DFT results

DFT (r2SCAN) gives tetragonal Hf2Pt3Zn (P4mm, #99) a lightness in the CIE L*a*b* color space of 72, a CIE 1976 a* coordinate of -3, a CIE b* of -1 and a metric chroma C*_ab of 3.
DFT (r2SCAN) gives tetragonal ScMnRu2 (P4/mmm, #123) an EFG tensor eigenvalue V_zz for Sc of 0.43 ×10²¹ V/m², a (V_xx − V_yy)/V_zz at the Sc site of 0.00, an absolute value of the nuclear quadrupole coupling constant of scandium of 2.28 MHz, a maximum scandium nuclear quadrupole resonance (NQR) frequency of 0.488 MHz, an EFG tensor eigenvalue V_zz for Mn of -0.12 ×10²¹ V/m² and a (V_xx − V_yy)/V_zz at the Mn site of 0.00.
DFT (r2SCAN) gives SrAg2P4O12 (P4/nbm) a Fröhlich coupling constant α for electrons of 2.89, an e⁻ polaron binding energy of 139 meV, a m*_pol (electron) of 0.90 mₑ and a mean polar LO phonon energy of 46 meV.
DFT (PBEsol) gives tetragonal ordered Mg0.2Hg0.8S (I-4m2, #119) a wavenumber of the lowest-lying optical phonon at the Brillouin zone centre (negative if imaginary) of 23.87 cm-1, an average lattice thermal conductivity at 300 K of 1.464 W/mK, a phonon thermal conductivity κ_ph in the plane normal to c at 300 K of 1.696 W/mK and a mean phonon thermal conductivity κ_ph at 300 K, excluding phonon-isotope scattering of 1.477 W/mK.
harmonic phonons (r²SCAN+U, with PBEsol+U's Born charges) gives tetragonal Li2PbNiO4 (P4122, #91) (element: Li) a lowest q = 0 optical phonon wavenumber at the r2SCAN+U level (negative for an unstable mode) of 32 cm-1, a r2SCAN+U wavenumber of the highest optical mode at Γ excluding the non-analytical term of 600 cm-1, a wavenumber of the softest cell-doubling mode from r²SCAN+U (negative when imaginary) of 46 cm-1, a largest imaginary phonon frequency (r2SCAN+U, reported as negative, 0 if none) of 0 cm-1, a highest r2SCAN+U phonon frequency of 623 cm-1 and an average phonon frequency (r2SCAN+U) of 305 cm-1.
r²SCAN+rVV10 with HSE06 band edges gives an Ag-on-In antisite defect (Ag_In) in tetragonal AgInSe2 (under the most favorable growth conditions for the defect) (remark: further charges may be stable) a defect formation energy with E_F halfway between the VBM and CBM of 1.09 eV.
DFT (r2SCAN) gives double perovskite Sr2CaMoO6 an effective mass of electrons along the crystallographic b axis of 1.0 mₑ, a conduction-band effective mass at 10° from the a axis of 1.2 mₑ and an electron effective mass along a direction 10° from the reciprocal axis c* of 1.6 mₑ.
r²SCAN+rVV10 predicts that monoclinic La3AsTe2 (C2/m, #12) has a DOS at the Fermi level of 0.48 per eV per atom.
hybrid DFT (HSE06) predicts that monoclinic SrCaVO3 (P2/m, #10) (SL with (m, n) = (1, 1)) (remark: not the ground state) has a net magnetic moment μ of 0.5 μB per atom.
r²SCAN+U predicts that MgCrF5 (P21/c) has a Pugh ratio (K/G) of 1.35, a longitudinal elastic wave velocity (v_l) of 5.63 km s⁻¹, a transverse wave speed c_T of 3.43 km s⁻¹, an average elastic wave velocity v_m of 3.79 km s⁻¹, a Debye temperature T_D of 496 K and a minimum phonon thermal conductivity of 1.3 W/mK.
DFT (r2SCAN) gives monoclinic La2CuP2O (C2/m, #12) (for T = 300 K) a median group velocity of heat-carrying phonons along the direction of highest thermal conductivity of 1.9 km s⁻¹ and a median heat-carrier lifetime in the most thermally conductive direction of 10 ps.
DFT (r2SCAN) gives HfTi2Ru3Fe3Ge3 (Imm2) a ΔE_f of -0.5 eV/atom.
DFT (r2SCAN) predicts that Ca6ZnGa3 (P21/m) has a volume per atom of 27 Å³/atom.
DFT (r2SCAN) predicts that monoclinic Ni7B (C2/m, #12) has a volume per atom of 10 Å³/atom.
DFT (r2SCAN) gives the (101) surface of LaNiPdSi2 (I-4m2) (ending in La over Ni and, on the other side, ending in Pd over Si) an avg. surface energy γ_s of 1.52 J m-2 and an azimuthally averaged mean surface stress (tensile > 0) of 1.7 N/m.
HSE06 + SOC gives holes in tetragonal LaRhC2 (P41, #76) a peak relaxation-time-normalized power factor at 300 K of 15 ×10¹⁰ W/(m K² s), a peak relaxation-time-normalized power factor at 600 K of 28 ×10¹⁰ W/(m K² s) and a peak relaxation-time-normalized power factor at 900 K of 36 ×10¹⁰ W/(m K² s).
DFT (r2SCAN) predicts that Zr2V6Sb9 (P4/nmm) has a net magnetic moment μ of 0.0 μB per atom.
r²SCAN with HSE06 band edges gives F on O's site in ErMoO4F (P21/c) (site 4e at 0.31 0.22 0.29) (remark: further charges may be stable; 4f levels left out) a (+1/0) donor level above the valence band of 3.87 eV and a (+1/0) donor level below the conduction band of 1.37 eV.
r²SCAN+rVV10 predicts that triclinic Br2F5 (P-1, #2) has an effective mass of holes at an angle of 3° to [110] of 2.1 mₑ, a hole effective mass at 4° from the c* axis of 7.4 mₑ and an effective mass of holes at an angle of 14° to [1−10] of 32 mₑ.
DFT (r2SCAN) predicts that orthorhombic Ca6In5 (Immm, #71) has a plasma frequency ω_p of 3.18 eV, a Fermi velocity v_F (rms) of 4.82 ×10⁵ m/s, an interconnect figure of merit ρλ of 26.0 ×10⁻¹⁶ Ω m², a smallest intraband plasma frequency of 2.87 eV, a maximum plasma frequency of 3.33 eV and a resistivity–mean free path product along the best axis of 22.3 ×10⁻¹⁶ Ω m².
hybrid DFT (HSE06) predicts that Ca2B5O9Cl·H2O (Cc) has a calculated bandgap of 7.2 eV.
r²SCAN+rVV10 gives triclinic NaPb2PuBr8 (P-1, #2) a J_s of 0.14 T.
r²SCAN+rVV10 gives monoclinic Rb3ErSc2S6 (C2/m, #12) (remark: 4f levels left out) a ΔE_hull of 5 meV per atom and a mass per unit volume of 3.94 g/cc.
DFT (r2SCAN) predicts that trigonal Co2Al3 (P-3m1, #164) has a density of states within about 0.2 eV of the Fermi energy of 0.758 states/eV per atom.